formula & symmetry & theory & remark & result \\
\hline
hexagonal Re3Co & P6_3/mmc, #194 & PET-OMat-S (machine-learned potential) & - & unit cell volume (Z = 2) 110.7 Å³ \\
Ca2Ni2Zn & Immm & DFT-PBEsol & - & conventional cell volume (Z = 2) 184.3 Å³ \\
R-MnO2 & - & r²SCAN+U & - & cell volume (Z = 4) 119.6 Å³ \\
monoclinic NaMn2AlO6 & C2/m, #12 & r²SCAN+rVV10 & - & conventional cell volume 412.4 Å³; number of formula units Z 4 \\
tetragonal La3RhZn2 & P4/mmm, #123 & SG4 & - & cell volume 144.7 Å³; number of formula units Z 1 \\
trigonal Cu2Ga2SSe3 & P3m1, #156 & PBE+D3(BJ) & - & unit cell volume 166.2 Å³; number of formula units Z 1 \\
CsBaF3 & Pnma & DFT-r2SCAN & - & unit cell volume 492.8 Å³; number of formula units Z 4 \\
orthorhombic La3TiSc2O9 & Cmmm, #65 & DFT-r2SCAN & - & unit cell volume (Z = 2) 392.4 Å³ \\
ScNbPd6 & P4/mmm & DFT-r2SCAN & - & unit-cell volume (8 atoms) 124.0 Å³ \\
double perovskite Ca2TiSiO6 & - & DFT-r2SCAN & - & cell volume (Z = 4) 407.2 Å³ \\
hexagonal CrH & - & rev-vdW-DF2 & - & unit cell volume (4 atoms) 26.52 Å³; volume per atom 6.630 Å³ \\
tetragonal CsNaMn2As2 & P4/nmm, #129 & DFT-r2SCAN & - & volume of the conventional unit cell (12 atoms) 300.5 Å³ \\
As4TeSe5 & Cm & r²SCAN+rVV10 & - & cell volume V 504.8 Å³; number of formula units Z 2 \\
rhombohedral Na2In3ZrTe6 & R-3m, #166 & r²SCAN+rVV10 & - & unit-cell volume (hexagonal axes) 1049 Å³; number of atoms in the cell 36 \\
tetragonal NaRuFeP2 & I-4m2, #119 & SCAN & - & unit-cell volume 143.7 Å³; number of formula units Z 2 \\
triclinic Na2CuAsO4 & P1, #1 & DFT-HSE06 & doubtful & unit-cell volume (Z = 1) 110.3 Å³ \\
rhombohedral Co2AuGe4 & R-3m, #166 & DFT-r2SCAN & - & volume of the conventional unit cell (hexagonal axes, Z = 3) 322.6 Å³ \\
XA-type Fe2CoSi & - & DFT-PBEsol & - & unit-cell volume 169.4 Å³; number of formula units Z 4 \\
CeCoF6 & R-3m & r²SCAN+U & - & conventional cell volume (hexagonal axes, 24 atoms) 441.1 Å³ \\
rhombohedral HgSiF6 & R-3, #148 & PBE0 & - & volume of the unit cell (hexagonal axes, Z = 3) 324.5 Å³ \\
monoclinic Na4SnO3 & Cc, #9 & DFT-PBE & - & volume of the conventional unit cell 583.7 Å³; number of atoms in the cell 32; volume per atom 18.24 Å³ \\
monoclinic HfWNb2Si4 & Pm, #6 & DFT-PBE & - & unit cell volume (Z = 1) 125.3 Å³; volume per atom 15.66 Å³ \\
cubic LaPdSb & F-43m, #216 & PET-OMat-S (machine-learned potential) & - & cell volume V 321.8 Å³; number of formula units Z 4; volume per atom 26.82 Å³ \\
barite-type BaBeF4 & - & PBE0 & - & unit cell volume (Z = 4) 335.0 Å³; volume per atom 13.96 Å³ \\
monoclinic TiRh2Al5 & P2/m, #10 & DFT-r2SCAN & - & unit-cell volume 117.0 Å³; number of formula units Z 1 \\
rhombohedral LaCu2Al & R-3m, #166 & DFT-r2SCAN & - & volume of the unit cell (hexagonal axes) 238.1 Å³; number of formula units Z 3; volume per atom 19.84 Å³ \\
monoclinic InAl2GaPAs3 & Pm, #6 & MS2 & - & cell volume (8 atoms) 187.9 Å³ \\
triclinic NaIBr6 & P-1, #2 & DFT-PBEsol & - & volume of the conventional unit cell (Z = 1) 299.9 Å³; volume per atom 37.49 Å³ \\
TiMo5Ir2 & P-4m2 & DFT-r2SCAN & - & conventional cell volume 123.0 Å³; number of formula units Z 1; volume per atom 15.37 Å³ \\
trigonal CaTiWFeCoAs3 & P3m1, #156 & DFT-r2SCAN & - & volume of the unit cell (Z = 1) 137.6 Å³; volume per atom 17.20 Å³ \\
tetragonal Al2GeS4 & I4, #79 & r²SCAN+rVV10 & - & cell volume (Z = 2) 302.7 Å³; volume per atom 21.62 Å³ \\
monoclinic SiS2 & P2_1/c, #14 & PBE+D3(BJ) & - & unit cell volume 268.5 Å³; number of atoms in the cell 12; volume per atom 22.38 Å³ \\